- CdS2Zn in I-42d: mBEEF unit cell volume 361.7 Å³, number of formula units Z 4
- B4Mn3 in Immm: DFT (r2SCAN) (remark: doubtful) volume of the conventional unit cell (14 atoms) 113.8 Å³
- Ir2NiSi2 in P-3m1: DFT (PBEsol) unit cell volume (5 atoms) 66.60 Å³, volume per atom 13.32 Å³
- Sn2CuIn in P4/mmm: DFT (PBEsol) volume of the unit cell (4 atoms) 88.73 Å³
- Ag6Ga4Al2Se9S3 in P1: PET-OMat-S+D3(BJ) (machine-learned potential) unit cell volume 561.0 Å³, number of formula units Z 1
- Os2SiYb in Cmcm: DFT (r2SCAN) volume of the unit cell 259.2 Å³, number of formula units Z 4
- omega-phase Hf: MACE-MPA-0 (machine-learned potential) volume of the conventional unit cell 66.83 Å³, number of atoms in the cell 3
- Cl4MoOTl in C2: vdW-DF-C09 unit cell volume 306.2 Å³, number of formula units Z 2
- AgHg2InS4 in I-42m: SOGGA volume of the conventional unit cell 389.7 Å³, number of formula units Z 2
- AlTa2W in P4/mmm: r²SCAN+SOC conventional cell volume 67.06 Å³, number of atoms in the cell 4
- AgAl2Cd4Ir in R3m: PET-OMat-S (machine-learned potential) conventional cell volume (hexagonal axes, Z = 3) 492.2 Å³
- MnFe3O5 in Cmcm: r²SCAN+U+rVV10 volume of the conventional unit cell (36 atoms) 365.0 Å³
- Ag3FrRb2Sb2 in R-3m: PET-MAD-S 1.6 (machine-learned potential) unit cell volume (hexagonal axes) 854.9 Å³, number of atoms in the cell 24
- BrCl2Cs in R-3m: DFT (PBEsol) volume of the unit cell (hexagonal axes) 382.3 Å³, number of formula units Z 3, volume per atom 31.86 Å³
- Co(C2H8N2)(C2O4) in P-1: r²SCAN+rVV10 unit cell volume (19 atoms) 159.0 Å³, volume per atom 8.370 Å³
- AlAuCa in P4/nmm: PET-OMAD-S (machine-learned potential) unit cell volume 130.3 Å³, number of atoms in the cell 6
- TaCo2Cu in P3m1: PET-OMat-S (machine-learned potential) unit cell volume (4 atoms) 53.13 Å³
- Ba4SrCa3Bi4 in I-42m: DFT (r2SCAN) unit-cell volume 969.2 Å³, number of formula units Z 2
- Ba2CuHgO4 in P4/mmm: DFT (LDA) cell volume V 136.1 Å³, number of atoms in the cell 8
- AlCuHg2S4 in I-42m: HISS volume of the conventional unit cell (Z = 2) 348.2 Å³, volume per atom 21.77 Å³
- AgCu2Sn2 in P-6m2: DFT (r2SCAN) volume of the conventional unit cell (Z = 1) 97.13 Å³, volume per atom 19.43 Å³
- Co2Ni3Ru2 in R3m: DFT (PBEsol) unit cell volume (hexagonal axes, 21 atoms) 240.7 Å³
- Hf2GaC in Cmcm: DFT (r2SCAN) cell volume 251.2 Å³, number of atoms in the cell 16
- Ni7P2Sn in I4/mmm: DFT (r2SCAN) conventional cell volume 240.4 Å³, number of atoms in the cell 20